{"compound": "La3Zn2", "space_group": "I4/mmm", "method": "WC", "unit cell volume (Z = 2) [Å³]": 267.9}